Simulation summary

According to r²SCAN, CaCu2ZnSi [Imm2, orthorhombic] has a Drude plasma frequency of 5.61 eV, a Fermi-surface rms average of v_F of 7.38 ×10⁵ m/s, a λ × ρ_0 of 12.5 ×10⁻¹⁶ Ω m², a smallest intraband plasma frequency of 4.69 eV, a maximum plasma frequency of 6.65 eV and a resistivity × MFP along the best axis of 9.64 ×10⁻¹⁶ Ω m².

According to r²SCAN, Sr2CaZn [Imm2, orthorhombic] has a Drude plasma frequency of 2.25 eV, a Fermi-surface rms average of v_F of 2.93 ×10⁵ m/s, a λ × ρ_0 of 32.9 ×10⁻¹⁶ Ω m², a smallest intraband plasma frequency of 1.44 eV, a maximum plasma frequency of 3.05 eV and a resistivity × MFP along the best axis of 22.2 ×10⁻¹⁶ Ω m².

At the r²SCAN level, Gd2Mg3Ni2 [Cmmm, orthorhombic] shows a Drude plasma frequency of 3.47 eV, a Fermi-surface rms average of v_F of 4.18 ×10⁵ m/s, a λ × ρ_0 of 18.7 ×10⁻¹⁶ Ω m², a smallest intraband plasma frequency of 2.66 eV, a maximum plasma frequency of 3.87 eV and a resistivity × MFP along the best axis of 15.5 ×10⁻¹⁶ Ω m².

According to r²SCAN, CaAuAl [Pnma, orthorhombic] has a Drude plasma frequency of 3.98 eV, a Fermi-surface rms average of v_F of 6.23 ×10⁵ m/s, a λ × ρ_0 of 20.6 ×10⁻¹⁶ Ω m², a smallest intraband plasma frequency of 3.32 eV, a maximum plasma frequency of 4.45 eV and a resistivity × MFP along the best axis of 16.6 ×10⁻¹⁶ Ω m².

According to r²SCAN, ordered AgIn0.5Al0.5 [C2/m, monoclinic] has a Drude plasma frequency of 8.00 eV, a Fermi-surface rms average of v_F of 12.1 ×10⁵ m/s, a λ × ρ_0 of 9.73 ×10⁻¹⁶ Ω m², a smallest intraband plasma frequency of 6.74 eV, a maximum plasma frequency of 8.95 eV and a resistivity × MFP along the best axis of 8.21 ×10⁻¹⁶ Ω m².

At the r²SCAN level, Sr6PdPt2 [P-31m, trigonal] shows a Drude plasma frequency of 2.15 eV, a Fermi-surface rms average of v_F of 3.69 ×10⁵ m/s, a λ × ρ_0 of 43.1 ×10⁻¹⁶ Ω m², a smallest intraband plasma frequency of 1.62 eV, a maximum plasma frequency of 2.37 eV and a resistivity × MFP along the best axis of 36.8 ×10⁻¹⁶ Ω m².

According to r²SCAN, Sr2Ca2Ni3C5 [C2/m, monoclinic] has a Drude plasma frequency of 1.56 eV, a Fermi-surface rms average of v_F of 2.60 ×10⁵ m/s, a λ × ρ_0 of 59.0 ×10⁻¹⁶ Ω m², a smallest intraband plasma frequency of 0.95 eV, a maximum plasma frequency of 1.88 eV and a resistivity × MFP along the best axis of 38.3 ×10⁻¹⁶ Ω m².

According to r²SCAN, Ni9S8 [Fm-3m, cubic] has a Drude plasma frequency of 2.85 eV, a Fermi-surface rms average of v_F of 2.46 ×10⁵ m/s, a λ × ρ_0 of 16.5 ×10⁻¹⁶ Ω m² and a current spin polarisation P of 40 %.

At the r²SCAN level, Ta5VSb2 [P-4m2] shows a Drude plasma frequency of 2.31 eV, a Fermi-surface rms average of v_F of 3.34 ×10⁵ m/s, a λ × ρ_0 of 32.4 ×10⁻¹⁶ Ω m², a smallest intraband plasma frequency of 2.24 eV, a maximum plasma frequency of 2.34 eV and a resistivity × MFP along the best axis of 32.2 ×10⁻¹⁶ Ω m².

According to r²SCAN, Ba5Ca4 [I4/mmm, tetragonal] has a Drude plasma frequency of 1.46 eV, a Fermi-surface rms average of v_F of 2.73 ×10⁵ m/s, a λ × ρ_0 of 68.5 ×10⁻¹⁶ Ω m², a smallest intraband plasma frequency of 1.43 eV, a maximum plasma frequency of 1.47 eV and a resistivity × MFP along the best axis of 68.2 ×10⁻¹⁶ Ω m².

At the r²SCAN level, Nb5Sn2Ge [I4/mcm, tetragonal] shows a Drude plasma frequency of 3.03 eV, a Fermi-surface rms average of v_F of 3.34 ×10⁵ m/s, a λ × ρ_0 of 19.9 ×10⁻¹⁶ Ω m², a smallest intraband plasma frequency of 2.82 eV, a maximum plasma frequency of 3.41 eV and a resistivity × MFP along the best axis of 18.0 ×10⁻¹⁶ Ω m².

At the r²SCAN level, CaMnNiP2 [I-4m2, tetragonal] shows a Drude plasma frequency of 3.49 eV, a Fermi-surface rms average of v_F of 3.97 ×10⁵ m/s, a λ × ρ_0 of 18.9 ×10⁻¹⁶ Ω m², a smallest intraband plasma frequency of 3.16 eV, a maximum plasma frequency of 4.07 eV and a resistivity × MFP along the best axis of 12.9 ×10⁻¹⁶ Ω m².